Computed values

[r2SCAN+rVV10] As2Te5 (C2/m): convex hull distance ΔE_hull = 46 meV per atom, cohesion energy = 2.62 eV per atom, N(E_F) = 0.04 per eV per atom, bare Sommerfeld coefficient = 0.70 mJ/(mol K²), mass per unit volume = 6.00 g/cm³, formation energy per atom including spin-orbit coupling = 0.041 eV per atom
[r2SCAN] PdMgEr (P6̄2m): convex hull distance ΔE_hull = 0.0 meV per atom, N(E_F) = 0.73 per eV per atom, bare Sommerfeld coefficient = 5.16 mJ/(mol K²), mass per unit volume = 7.85 g/cm³